Calculations on a random alloy of CuGa0.625B0.375Se2 [I-42d] with r²SCAN yield a mixing enthalpy of 23.2 meV/atom, a regular solution parameter Ω of 0.397 eV per shared site, a ρ of 5.62 g cm⁻³ and a volume in excess of the Vegard's law prediction of 0.0 %.

With r²SCAN, we obtain for La2Pd6Au [P-3m1, #164] a plasma frequency ω_p of 2.86 eV, a Fermi-surface rms average of v_F of 5.08 ×10⁵ m/s, a ρλ of 30.9 ×10⁻¹⁶ Ω m², a smallest intraband plasma frequency of 2.30 eV, a max. plasma freq. of 3.72 eV and a product of resistivity and electron mean free path along the most favourable axis of 18.1 ×10⁻¹⁶ Ω m².

Calculations on glassy B0.57La0.31Al0.12O1.5 with r2SCAN+rVV10 (remark: a learned potential made the glass) yield a mass density of 4.030 g cm⁻³, an E-modulus of 66.753 GPa, an average cation CN of 4.746, a mean bond length of 2.031 angstrom and a ΔE_form of -3.072 eV per atom.

With r²SCAN, we obtain for Mg6ZnBi [Amm2, #38] a spectral width of the hyperbolic regime of 0.00 eV and an average interband contribution to Im(ε) in the 800–2500 nm range of 79.

Calculations on La7RuPt4 [Cm, #8] with r²SCAN yield a DOS at E_F of 0.69 per eV per atom.

Calculations on KGaSb [Pmmn, #59] with r2SCAN+rVV10 yield a calculated E_g of 0.00 eV.

Calculations on Li4Pu3SbS8 [R-3m, #166] with r²SCAN yield a magnetization M of 0.94 μ_B/atom.

With r²SCAN, we obtain for Sc3Ir2Sn3 [P-62m, #189] a ⟨V_Bader⟩(Sc) of 10.6 Å³, a ⟨V_Bader⟩(Ir) of 25.1 Å³ and a ⟨V_Bader⟩(Sn) of 25.4 Å³.

Calculations on Li3Ni3MnO8 [P-1, #2] with r2SCAN+U yield a VB1–VB2 splitting in the spin channel of the VBM of 0.15 eV.

Calculations on CaYAuTe3 [P21/m] with r2SCAN+rVV10 yield a ⟨V_Bader⟩(Ca) of 15.0 Å³, a ⟨V_Bader⟩(Y) of 15.9 Å³, a ⟨V_Bader⟩(Au) of 24.2 Å³ and a ⟨V_Bader⟩(Te) of 40.2 Å³.

With r2SCAN+U, we obtain for CaSc2VO6 [P1, #1] (at 600 K) a third-order force as a percentage of the second-order force for classical thermal displacements of 22, a 100 × τ_4ph⁻¹/τ_total⁻¹ for heat-carrying modes of 9 and a coherences' conductivity κ_C as a percentage of total lattice thermal conductivity of 29.

Calculations on Al5P3Sb2 [R3m] with optB88-vdW yield a calculated lowest direct band-gap energy E_dir of 0.596 eV.

Calculations on Nb3W2Mo4 [P-3m1, #164] with r²SCAN yield an unscreened free-electron (Drude) plasma energy of 6.80 eV, an unscreened plasma energy (minimum over polarisation directions) of 6.37 eV, a lowest plasmon energy of 10.94 eV, a negative of the ratio of the real to the imaginary part of the permittivity at 633 nm of 0.13, a solar absorptance of an opaque sample of 34 % and a visible transmittance T_vis at a film thickness of 10 nm of 17 %.

Calculations on Pt3Zn5 [Cmmm] with r²SCAN yield a DOS at E_F of 0.22 per eV per atom.

With PBEsol+DMFT, we obtain for Co3Ni [I4/mmm, #139] (at 2 GPa) a largest persistent d-electron local moment in the paramagnet of 0.807 μ_B, a maximum short-time (τ = 0) d-shell moment of 1.620 μ_B and a mass enhancement factor of 2.272.

With r2SCAN with HSE06 band edges, we obtain for a Mg substitutional on Sc (MgSc) in Sc4C3 [I-43d, #220] a (-/0) defect level above the top of the valence band of 0.00 eV and a (-/0) defect level below the bottom of the conduction band of 1.01 eV.